Computed values

At the G0W0 from r2SCAN, with spin-orbit coupling where it matters, averaged at 300 K, over all directions level, 1T-HfS2 in P-3m1 (start: r²SCAN, carriers: electrons) shows a mean effective mass of conduction electrons from one-shot GW of 0.65 m_0.